First-principles data

[HSE] alpha-aluminum(III) oxide [R-3c], chlorine–nitrogen complex (Cl(O)–N(O)) (remark: Cl_O–N_O(+4) may not be converged; the host may rearrange around Cl_O–N_O(+4)): binding energy Eb for (Cl(O)-N(O))⁴⁺ formed from Cl(O)⁺ + N(O)³⁺ (isolated defects minus complex) = -0.47 eV
[HSE] monoclinic hafnium(IV) oxide, tin–lithium complex (Sn(Hf)–Li(i)): binding energy Eb for (Sn(Hf)-Li(i))⁺ formed from Sn(Hf)⁰ + Li(i)⁺ (isolated defects minus complex) = 0.21 eV, binding energy Eb for (Sn(Hf)-Li(i))⁻ formed from Sn(Hf)²⁻ + Li(i)⁺ (isolated defects minus complex) = 0.73 eV
[HSE] hexagonal La2O3 [P-3m1], Sr on La's site next to Zr on La's site: binding energy Eb for Fermi level in the middle of the gap (isolated defects minus complex) = 0.22 eV, binding energy Eb for Fermi level at the conduction band minimum (isolated defects minus complex) = -0.04 eV
[HSE] monoclinic zirconium(IV) oxide [P2_1/c], silicon–strontium complex (Si(Zr)–Sr(Zr)) (remark: the host may rearrange around Si_Zr–Sr_Zr(0); the host may rearrange around Sr_Zr(0); a level of Si_Zr–Sr_Zr may be missing): binding energy Eb for (Si(Zr)-Sr(Zr))⁰ formed from Si(Zr)⁰ + Sr(Zr)⁰ (isolated defects minus complex) = 1.49 eV
[r²SCAN] diamond-cubic germanium [Fd-3m], antimony–oxygen complex (Sb(Ge)–O(i)): binding energy Eb for (Sb(Ge)-O(i))⁺ formed from Sb(Ge)⁺ + O(i)⁰ (isolated defects minus complex) = -0.01 eV
[HSE] bixbyite In2O3 [Ia-3], C on O's site next to Hf on In's site (remark: the host may rearrange around C_O–Hf_In(+5); C_O–Hf_In(+5) may not be converged; the host may rearrange around C_O(+4)): binding energy Eb for (C(O)-Hf(In))⁵⁺ formed from C(O)⁴⁺ + Hf(In)⁺ (isolated defects minus complex) = -1.71 eV
[HSE] beta-trisilicon tetranitride, phosphorus–hydrogen complex (P(Si)–H(i)) (remark: some electrons of P_Si–H_i(-4) may be the host's own; P_Si–H_i(-4) may not be converged; some electrons of P_Si(-3) may be the host's own): binding energy Eb for (P(Si)-H(i))⁴⁻ formed from P(Si)³⁻ + H(i)⁻ (isolated defects minus complex) = 0.14 eV
[HSE] hexagonal germanium(IV) oxide, hafnium–hydrogen complex (Hf(Ge)–H(i)): binding energy Eb for (Hf(Ge)-H(i))⁺ formed from Hf(Ge)⁰ + H(i)⁺ (isolated defects minus complex) = 0.26 eV
[HSE] cubic Sc2O3 [Ia-3], Zr on Sc's site next to a vacancy of Sc: binding energy Eb for (Zr(Sc)-V(Sc))²⁻ formed from Zr(Sc)⁺ + V(Sc)³⁻ (isolated defects minus complex) = 0.99 eV
[PBE0] HfZrO4 [Pc], Ta on Hf's site next to interstitial H, an ordered alloy: binding energy Eb for (Ta(Hf)-H(i))²⁺ formed from Ta(Hf)⁺ + H(i)⁺ (isolated defects minus complex) = -0.12 eV, binding energy Eb for (Ta(Hf)-H(i))⁰ formed from Ta(Hf)⁺ + H(i)⁻ (isolated defects minus complex) = 0.36 eV, binding energy Eb for (Ta(Hf)-H(i))⁻ formed from Ta(Hf)⁰ + H(i)⁻ (isolated defects minus complex) = 0.25 eV, binding energy Eb for (Ta(Hf)-H(i))²⁻ formed from Ta(Hf)⁻ + H(i)⁻ (isolated defects minus complex) = 0.42 eV
[r²SCAN] 2H-moly disulfide [P6_3/mmc], niobium–vacancy complex (Nb(Mo)–V(Mo)): binding energy Eb for (Nb(Mo)-V(Mo))⁻ formed from Nb(Mo)⁻ + V(Mo)⁰ (isolated defects minus complex) = 0.26 eV, binding energy Eb for (Nb(Mo)-V(Mo))²⁻ formed from Nb(Mo)⁻ + V(Mo)⁻ (isolated defects minus complex) = -0.13 eV
[HSE] α-gallium mononitride, magnesium–phosphorus complex (Mg(Ga)–P(N)) (remark: Mg_Ga–P_N(+5) may not be converged; Mg_Ga–P_N can rearrange into a lower defect): binding energy Eb for Fermi level at the valence band maximum (isolated defects minus complex) = 3.76 eV
[r²SCAN] hafnon (hafnium(IV) silicate), fluorine–vacancy complex (F(O)–V(Hf)) (remark: the host may rearrange around F_O–v_Hf(+2); a lower state of F_O–v_Hf(+2) may be missing; the host may rearrange around v_Hf(+1)): binding energy Eb for (F(O)-V(Hf))²⁺ formed from F(O)⁺ + V(Hf)⁺ (isolated defects minus complex) = 1.33 eV
[r²SCAN] 2H-WSe2 [P63/mmc], N on Se's site next to O on Se's site: binding energy Eb for (N(Se)-O(Se))⁻ formed from N(Se)⁻ + O(Se)⁰ (isolated defects minus complex) = 0.14 eV
[HSE] zinc blende indium monophosphide, beryllium–hydrogen complex (Be(In)–H(i)): binding energy Eb for Fermi level at the valence band maximum (isolated defects minus complex) = 0.87 eV, binding energy Eb for Fermi level in the middle of the gap (isolated defects minus complex) = 0.87 eV, binding energy Eb for Fermi level at the conduction band minimum (isolated defects minus complex) = 0.82 eV, binding energy Eb for neutral defects (isolated defects minus complex) = 2.23 eV
[PBE0] 2H-aluminium nitride, beryllium–sulfur complex (Be(Al)–S(N)): binding energy Eb for (Be(Al)-S(N))⁺ formed from Be(Al)⁰ + S(N)⁺ (isolated defects minus complex) = 0.77 eV, binding energy Eb for (Be(Al)-S(N))⁰ formed from Be(Al)⁻ + S(N)⁺ (isolated defects minus complex) = 1.48 eV
[HSE] diamond cubic elemental silicon, bismuth–chlorine complex (Bi(Si)–Cl(i)): binding energy Eb for (Bi(Si)-Cl(i))⁰ formed from Bi(Si)⁰ + Cl(i)⁰ (isolated defects minus complex) = 0.55 eV
[HSE] InGaZnO4 [P2/m], Al on Zn's site next to a vacancy of O, an ordered alloy: binding energy Eb for (Al(Zn)-V(O))³⁺ formed from Al(Zn)⁺ + V(O)²⁺ (isolated defects minus complex) = -0.85 eV, binding energy Eb for (Al(Zn)-V(O))⁺ formed from Al(Zn)⁺ + V(O)⁰ (isolated defects minus complex) = -0.42 eV
[HSE] zinc blende aluminium arsenide, tellurium–tellurium complex (Te(As)–Te(As)): binding energy Eb for Fermi level at the valence band maximum (isolated defects minus complex) = -0.36 eV, binding energy Eb for Fermi level in the middle of the gap (isolated defects minus complex) = -0.36 eV
[HSE] zinc blende Si0.5Ge0.5, phosphorus–vacancy complex (P(Ge)–V(Ge)), ordered alloy (remark: P_Ge–v_Ge(-1) can rearrange into a lower defect; the host may rearrange around P_Ge–v_Ge(-1); P_Ge–v_Ge can rearrange into a lower defect; v_Ge(-2) can rearrange into a lower defect): binding energy Eb for (P(Ge)-V(Ge))⁻ formed from P(Ge)⁺ + V(Ge)²⁻ (isolated defects minus complex) = 1.13 eV
[HSE] rutile tin(IV) oxide, fluorine–nitrogen complex (F(O)–N(O)): binding energy Eb for Fermi level in the middle of the gap (isolated defects minus complex) = 0.14 eV, binding energy Eb for Fermi level at the conduction band minimum (isolated defects minus complex) = 0.73 eV, binding energy Eb for neutral defects (isolated defects minus complex) = 1.09 eV
[r²SCAN] ZrSiO4 [I41/amd], vacancy of Si next to interstitial H (remark: the host may rearrange around v_Si–H_i(0); the host may rearrange around v_Si(-1); v_Si can rearrange into a lower defect): binding energy Eb for (V(Si)-H(i))⁰ formed from V(Si)⁻ + H(i)⁺ (isolated defects minus complex) = 2.47 eV
[HSE] sinoite (disilicon dinitride oxide), fluorine–oxygen complex (F(O)–O(N)) (remark: some electrons of O_N(-3) may be the host's own): binding energy Eb for Fermi level at the conduction band minimum (isolated defects minus complex) = -0.41 eV
[PBE0] wurtzite beryllium monoxide, vacancy–hydrogen complex (V(O)–H(i)): binding energy Eb for (V(O)-H(i))³⁺ formed from V(O)²⁺ + H(i)⁺ (isolated defects minus complex) = -1.13 eV, binding energy Eb for (V(O)-H(i))⁻ formed from V(O)⁰ + H(i)⁻ (isolated defects minus complex) = 0.73 eV, binding energy Eb for (V(O)-H(i))³⁻ formed from V(O)²⁻ + H(i)⁻ (isolated defects minus complex) = 0.75 eV